SnGeTe2 (R-3m) by DFT-PBE -> volume of the unit cell (hexagonal axes, 12 atoms) 359.3 Å³
Ag3Te (Pm-3m) by DFT-PBEsol -> unit cell volume 76.57 Å³, number of atoms in the cell 4, volume per atom 19.14 Å³